r²SCAN run on LaMg5Ga2 (Immm) finished: unscreened Drude plasma frequency ħω_p = 3.97 eV, lowest of the three principal unscreened plasma energies = 3.71 eV, position of the lowest plasmon resonance = 12.06 eV, −ε′/ε″ (633 nm) = 0.25, solar energy absorption of an opaque layer = 36 %, luminous transmittance T_lum for a 10 nm thin film = 18 %
RPBE run on WC-type VN (P-6m2) finished: DFT-RPBE adsorption energy E_ads of H = -0.79 eV, DFT-RPBE adsorption energy E_ads of N = -0.59 eV, difference in energy of adsorption (H minus N) at the GGA-RPBE level = -0.20 eV
r²SCAN run on Nb-Ir-Pd compound Nb3Ir2Pd (No. 123) finished: average Bader charge of Nb = 1.11 e, average Bader charge of Ir = -1.21 e, average Bader charge of Pd = -0.91 e
r²SCAN+rVV10 run on amorphous (In0.62Ga0.38)2O3 (remark: a learned potential made the glass) finished: high-frequency dielectric constant ε_∞ = 4.20, total static dielectric constant = 15.1
r²SCAN run on CoRhZnGe (cobalt rhodium zinc germanide) (No. 216) finished: shear elastic modulus = 63.4 GPa, Young modulus = 171 GPa, Poisson's ratio = 0.35, ρ_calc = 9.80 g/cm³, bulk modulus B = 185 GPa, universal anisotropy factor A_U = 0.40
r²SCAN run on RbK3Sb2O5 (Cm) finished: E above hull = 16 meV per atom, cohesion energy = 3.71 eV atom⁻¹, ρ_calc = 3.63 g/cm³, E_form (SOC) = -1.651 eV atom⁻¹
MS0 run on Li2TeIBr5 (No. 8), +2% strain applied along the [100] axis finished: calculated E_g = 2.29 eV
r²SCAN run on La-Ga compound La9Ga4 (No. 87) finished: avg. Bader vol. (La) = 29.7 Å³, avg. Bader vol. (Ga) = 33.3 Å³